First-principles data

We ran HSE06 hybrid DFT on PbTi3O7 (lead titanium oxide) [P2_1/m] and found that its unit-cell volume is 292.6 Å³ and its number of atoms in the cell is 22.
When Li3Ge (lithium germanide) [Fm-3m] is calculated with DFT (PBEsol), the unit-cell volume (Z = 4) is 233.7 Å³ and the volume per atom is 14.61 Å³.
We ran r2SCAN+rVV10 on C13H9AuCl3N [P-1] and found that its unit-cell volume (Z = 2) is 644.2 Å³.
We ran DFT (PBEsol) on Ge2Pb4SeTe5 [P3m1] and found that its unit-cell volume (12 atoms) is 359.4 Å³ and its volume per atom is 29.95 Å³.